DFT results

compound	space group	method	result
MoOsBe	Pnma, orthorhombic	DFT-r2SCAN	area-weighted mean surface energy from the Wulff construction 3.15 J/m^2; percentage area of the main crystallographic form in the equilibrium habit 19 %; degree of flatness of the equilibrium particle shape 1; crystal elongation from the Wulff construction 1.06; Wulff shape sphericity Ψ 0.96; E_f of a 5 nm nanoparticle 0.152 eV/atom
Heusler YAg₂In	-	r²SCAN+rVV10	area-weighted mean surface energy from the Wulff construction 1.383 J/m^2; degree of flatness of the equilibrium particle shape 1; crystal elongation from the Wulff construction 1; Wulff shape sphericity Ψ 0.98; E_f of a 5 nm nanoparticle -0.200 eV/atom